crystal; space group; system; method; remark; result
Cs2KLuSb2; #72; -; hybrid DFT (HSE06); -; calculated bandgap 1.9 eV
AgBiSCl2; #63; native Cl interstitial, in the growth that favours it most; r2SCAN with HSE06 band edges; -; "energy of formation for net charge +1 with the electron chemical potential at the VBM 1.25 eV; energy of formation for net charge -1 with the electron chemical potential at the VBM 2.83 eV"
Ba3Pd4In4; #71; -; DFT (r2SCAN); -; "Drude plasma frequency 3.33 eV; rms Fermi velocity ⟨v_F²⟩^(1/2) 5.30 ×10⁵ m/s; product of resistivity and mean free path 24.6 ×10⁻¹⁶ Ω m²; smallest intraband plasma frequency 2.79 eV; largest principal plasma frequency 3.92 eV; ρλ along the most favorable axis 16.9 ×10⁻¹⁶ Ω m²"
C10H9CdNO8; #2; -; r2SCAN+rVV10; -; "shear elastic modulus 8.5 GPa; Young's modulus of elasticity 22.0 GPa; Poisson's coefficient ν 0.30; ρ 2.26 g/cc; bulk modulus 14.6 GPa; universal anisotropic index 4.6"
Mg3InSn; P21/m; -; DFT (r2SCAN); -; "hyperbolic spectral bandwidth Δ(ħω) 0.00 eV; average interband dielectric loss factor ε″ over the 800–2500 nm band 79"
SnMg5Se4Te2; P3m1; -; PET-OMat-S (machine-learned potential); without LO-TO splitting; highest Γ-point phonon frequency 292 cm-1
Pa2N3Cl; #12; -; r2SCAN+rVV10 shifted to the HSE06 gap; -; "direct optical absorption onset E_onset at 1 μm⁻¹ 3.23 eV; calculated energy difference ΔE (absorption onset minus band gap) 0.06 eV; direct optical absorption onset E_onset at 10 μm⁻¹ 3.35 eV; α at 589 nm (direct transitions only) 0.00 per μm; ideal PCE at 0.5 μm absorber thickness (direct transitions only) 2.6 %"
VWAs4; #8; -; DFT (r2SCAN); -; elastic stiffness C46 15.1 GPa
Ag2MgO4; #88; valence-band holes; r2SCAN + spin-orbit coupling; "The undoped crystal's own electrons and holes change the coefficient by 10 μV/K or more up to 10¹⁸ per cm³ at 900 K, and the second set's often at heavier doping and lower temperature too. Those values hang on the gap, and on giving electrons and holes the same relaxation time. r2SCAN usually makes a gap too narrow; The holes are so heavy that they may hop rather than move in bands, which the calculation assumes"; "maximum power factor per unit relaxation time (PF/τ) at 300 K 18 ×10¹⁰ W/(m K² s); maximum power factor per unit relaxation time (PF/τ) at 600 K 23 ×10¹⁰ W/(m K² s); maximum power factor per unit relaxation time (PF/τ) at 900 K 25 ×10¹⁰ W/(m K² s)"
CsRuO4(O2)Cl; #2; -; DFT (r2SCAN); -; mean atomic volume 23 Å3/atom
rutile titania; #136; Ti vacancy neighboring a F-for-O substitution; hybrid DFT (HSE06); "sensitive to the host's soft mode; F_O–v_Ti(+2) can rearrange into a lower defect; the host may rearrange around F_O–v_Ti(+2); a lower state of F_O–v_Ti(+2) may be missing; the host may rearrange around F_O–v_Ti(+1); F_O–v_Ti can rearrange into a lower defect"; "E(2+/+) - E_VBM 0.36 eV; E_CBM - E(2+/+) 3.02 eV"
CsYCdSe3; #63; Co-for-Y substitution; hybrid DFT (HSE06); -; "E(2+/0) - E_VBM 0.19 eV; E_CBM - E(2+/0) 2.95 eV; E(0/-) - E_VBM 0.74 eV; E_CBM - E(0/-) 2.40 eV; E(-/2-) - E_VBM 2.74 eV; E_CBM - E(-/2-) 0.40 eV"